Computed values

KCo5S8 in C2/m by DFT-r2SCAN => enthalpy of formation -0.60 eV per atom
Bi2Mg4O in I4/mmm by DFT-r2SCAN => enthalpy of formation -0.98 eV per atom
Pd5MgCa4 in P4/mmm by DFT-r2SCAN => enthalpy of formation -0.64 eV per atom
Al4Ru5Ti in P4/mmm by DFT-PBEsol => enthalpy of formation -0.67 eV per atom
NpAgRbCl6 in P-31c by r²SCAN+rVV10 => enthalpy of formation -1.90 eV per atom
Ir2FeLa2 in C2/c by DFT-r2SCAN => enthalpy of formation -0.54 eV per atom
GaZnHf in P63/mmc by RPA@r²SCAN => enthalpy of formation -0.37 eV per atom
MnSrGe in P4/nmm by DFT-r2SCAN => enthalpy of formation -0.49 eV per atom
TiLa4O4Se4 in C2/m by DFT-r2SCAN => enthalpy of formation -2.98 eV per atom
BiSnNiSb in Pm by MACE-MPA-0 (machine-learned potential) => enthalpy of formation 0.15 eV per atom
SnPb3S4 in C2/m by DFT (LDA) => enthalpy of formation -0.61 eV per atom
CuRhNi3 in P21/m by DFT-r2SCAN => enthalpy of formation 0.05 eV per atom
SnCdAg2SeS3 in Cm by r²SCAN+rVV10 => enthalpy of formation -0.42 eV per atom
CuDy2RbSeS3 in Cmcm by DFT-r2SCAN => enthalpy of formation -1.88 eV per atom
ZrCuF6 in I4/m by DFT-r2SCAN => enthalpy of formation -3.18 eV per atom
InTl3F4 in I4mm by r²SCAN+rVV10 => enthalpy of formation -1.88 eV per atom